La6 Ru2 Zn1 (C2/m) / DFT (r2SCAN) / N(E$_F$): 0.89 per eV per atom